Within r2SCAN+rVV10 with HSE06 band edges, the SiC2N4 (110)/RbIO3 (11-20) heterojunction is found to have a hole barrier from the film into the substrate of 0.35 eV and an electron barrier from the substrate into the film of 2.33 eV.
the LiC (011)/monoclinic BiVO4 (010) heterojunction was studied in r2SCAN+rVV10 with HSE06 band edges, where its hole barrier from the film into the substrate equals 0.426 eV and its electron barrier from the substrate into the film equals 1.93 eV.